Simulation summary

PBEsol predicts that B$_5$BeTi$_3$ (R32, rhombohedral) has a phonon-limited resistivity at 300 K of 6.5 μΩ cm.
PBEsol gives CaLuZn$_4$ (F$\bar{4}$3m, cubic) a phonon-limited resistivity at 300 K of 18.4 μΩ cm.